- CaMgAsCl (No. 166): HSE06+BSE binding energy of the lowest direct exciton 0.509 eV, refractive index at 589 nm with excitons 2.593
- Ag2MgCl2I2 (No. 139), pressurized to 1.5 GPa: HSE06+BSE binding energy of the lowest direct exciton 0.390 eV, refractive index at 589 nm with excitons 2.405
- BaPbBO3Br (No. 143), biaxially strained by +2.4% in the (0001) plane, cell otherwise fixed: HSE06+BSE binding energy of the lowest direct exciton 1.080 eV, energy of the lowest bright exciton 4.293 eV, refractive index at 589 nm with excitons 1.977
- Tl2O6BrCl (No. 160): HSE06+BSE binding energy of the lowest direct exciton 1.433 eV, energy of the lowest bright exciton 4.530 eV, refractive index at 589 nm with excitons 2.076
- MgZrO3 (R32): HSE06+BSE binding energy of the lowest direct exciton 0.935 eV, energy of the lowest bright exciton 4.308 eV, refractive index at 589 nm with excitons 2.042
- NaHCl2 (No. 58), uniaxial strain ε = +4.5% along [010]: G0W0+BSE binding energy of the lowest direct exciton 1.012 eV, energy of the lowest bright exciton 7.261 eV, refractive index at 589 nm with excitons 1.641
- ZrSnO4 (C2/c): HSE06+BSE binding energy of the lowest direct exciton 0.408 eV, energy of the lowest bright exciton 4.838 eV, refractive index at 589 nm with excitons 2.240
- Sc2NbVO8 (No. 119): HSE06+BSE binding energy of the lowest direct exciton 0.945 eV, energy of the lowest bright exciton 4.087 eV, refractive index at 589 nm with excitons 2.258